According to r2SCAN meta-GGA, Y3CBi [P4/mbm] has a field gradient Vzz (C) of 0.05 ×10²¹ V/m², a field gradient's asymmetry (C) of 0.00, a field gradient Vzz (Bi) of 13.8 ×10²¹ V/m², a field gradient's asymmetry (Bi) of 0.40, a quadrupole coupling size (Bi) of 141 MHz and a highest NQR line (Bi) of 23.1 MHz.
According to r2SCAN meta-GGA, MnYSiN [P4/nmm, tetragonal] has a field gradient Vzz (Y) of -7.84 ×10²¹ V/m², a field gradient's asymmetry (Y) of 0.03, a field gradient Vzz (Mn) of -2.31 ×10²¹ V/m², a field gradient's asymmetry (Mn) of 0.44, a quadrupole coupling size (Mn) of 18.4 MHz and a highest NQR line (Mn) of 5.34 MHz.
At the r2SCAN meta-GGA level, AgPd₄Ba₂Sb₃ [P4̄m2, tetragonal] shows a field gradient Vzz (Ba) of -1.50 ×10²¹ V/m², a field gradient's asymmetry (Ba) of 0.95, a quadrupole coupling size (Ba) of 8.58 MHz, a highest NQR line (Ba) of 4.89 MHz, a field gradient Vzz (Ag) of 7.14 ×10²¹ V/m² and a field gradient's asymmetry (Ag) of 0.00.
According to r2SCAN meta-GGA, TiCdNa₂F₈ [Cmmm, orthorhombic] has a field gradient Vzz (Na) of -0.50 ×10²¹ V/m², a field gradient's asymmetry (Na) of 0.80, a quadrupole coupling size (Na) of 1.26 MHz, a highest NQR line (Na) of 0.691 MHz, a field gradient Vzz (Cd) of -22.5 ×10²¹ V/m² and a field gradient's asymmetry (Cd) of 0.51.
According to r2SCAN meta-GGA, PbAs₂O₆ [P6₃/mcm, hexagonal] has a field gradient Vzz (O) of -11.6 ×10²¹ V/m², a field gradient's asymmetry (O) of 0.78, a quadrupole coupling size (O) of 7.20 MHz and a highest NQR line (O) of 1.98 MHz.
According to r2SCAN+rVV10, Ta₂FeS₅ [Cmcm, orthorhombic] has a field gradient Vzz (Fe) of 5.98 ×10²¹ V/m², a field gradient's asymmetry (Fe) of 0.21, a field gradient Vzz (Ta) of 6.64 ×10²¹ V/m², a field gradient's asymmetry (Ta) of 0.76, a quadrupole coupling size (Ta) of 509 MHz and a highest NQR line (Ta) of 102 MHz.
According to r2SCAN+rVV10, MnMg₂BaSe₄ [Cmcm, orthorhombic] has a field gradient Vzz (Ba) of 1.81 ×10²¹ V/m², a field gradient's asymmetry (Ba) of 0.40, a quadrupole coupling size (Ba) of 10.3 MHz, a highest NQR line (Ba) of 5.30 MHz, a field gradient Vzz (Mg) of 0.43 ×10²¹ V/m² and a field gradient's asymmetry (Mg) of 0.26.
According to r2SCAN meta-GGA, beta-vanadyl phosphate [Pnma, orthorhombic] has a field gradient Vzz (V) of 1.54 ×10²¹ V/m², a field gradient's asymmetry (V) of 0.60, a quadrupole coupling size (V) of 1.94 MHz, a highest NQR line (V) of 0.400 MHz, a field gradient Vzz (P) of 1.44 ×10²¹ V/m² and a field gradient's asymmetry (P) of 0.63.
At the r2SCAN+rVV10 level, C₁₄H₁₀Cl₂Cu₂N₄ [P2₁/c, monoclinic] shows a field gradient Vzz (Cu) of -4.05 ×10²¹ V/m², a field gradient's asymmetry (Cu) of 0.92, a quadrupole coupling size (Cu) of 21.5 MHz, a highest NQR line (Cu) of 12.2 MHz, a field gradient Vzz (Cl) of -6.01 ×10²¹ V/m² and a field gradient's asymmetry (Cl) of 0.49.
According to r2SCAN meta-GGA, IrFeZr₄ [I422, tetragonal] has a field gradient Vzz (Zr) of 9.15 ×10²¹ V/m², a field gradient's asymmetry (Zr) of 0.95, a quadrupole coupling size (Zr) of 38.9 MHz, a highest NQR line (Zr) of 10.4 MHz, a field gradient Vzz (Fe) of -4.56 ×10²¹ V/m² and a field gradient's asymmetry (Fe) of 0.00.
At the r2SCAN meta-GGA level, NiCs₃H₅ [P4/mbm, tetragonal] shows a field gradient Vzz (Ni) of 0.67 ×10²¹ V/m², a field gradient's asymmetry (Ni) of 0.28, a quadrupole coupling size (Ni) of 2.63 MHz and a highest NQR line (Ni) of 1.33 MHz.
According to r2SCAN meta-GGA, Sn₂InPd₉ [P4/mmm, tetragonal] has a field gradient Vzz (In) of 0.79 ×10²¹ V/m², a field gradient's asymmetry (In) of 0.00, a quadrupole coupling size (In) of 14.7 MHz, a highest NQR line (In) of 2.45 MHz, a field gradient Vzz (Sn) of -0.28 ×10²¹ V/m² and a field gradient's asymmetry (Sn) of 0.00.